{"compound": "Rb6Al3H4F11", "space_group": "P-42m, #111", "method": "r2SCAN", "unit cell volume (24 atoms) [Å³]": 431.5, "volume per atom [Å³]": 17.98}
{"compound": "YCu2Si2", "space_group": "I4/mmm", "method": "r2SCAN", "unit cell volume (Z = 2) [Å³]": 155.8, "volume per atom [Å³]": 15.58}